Cd₄BeTe₅ (#160), -1% uniaxial strain along [0001]; HISS+SOC; calculated Eg 1.80 eV
Gd2Co7-type Pr₂Ni₇; r²SCAN (remark: 4f levels left out); calculated Eg 0.00 eV
η-carbide-type Zr₄Pd₂O; r²SCAN; crystal density 8.07 g cm⁻³
Ag₃CrI₂F₆ (#12); HSE06; calculated Eg 0.33 eV
LiHf(CO3)(PO4) (Pmn21); r²SCAN; enthalpy of formation -2.53 eV atom⁻¹
Pd₈PtZn₂ (#12); r²SCAN; nearest-neighbour bond length d(Pd–Pt) 2.70 angstrom; nearest-neighbour bond length d(Pd–Zn) 2.70 angstrom
HfAuAg (#107); WC; calculated Eg 0.00 eV
Mg4Pt2Zn (R-3m); r²SCAN; modulus of elasticity in shear 25.4 GPa; Young's modulus (Y) 69.4 GPa; Poisson ratio (ν) 0.37; crystal density 7.45 g cm⁻³; bulk modulus 86.0 GPa; universal anisotropy index A^U 1.6
ZnSnGePAs (#1); SOGGA; average volume per atom 21.1 Å³/atom
Pt₂NiAl (#225); r²SCAN; n(Pt 5d) per atom summed over filled states 9.1; n(Ni 3d) per atom summed over filled states 8.9; band center ε_3d − EF of occupied Ni states -1.47 eV; n(Al 3p) per atom summed over filled states 2.3; band center ε_3p − EF of occupied Al states -4.89 eV
HfTi₂SnC₄ (#156); EV93 (remark: doubtful); hole eff. mass (directional harmonic avg.) 0.864 m₀
Tl₃TeS₃ (#12); r2SCAN+rVV10; density of states at the Fermi energy including spin-orbit interaction 0.08 per eV per atom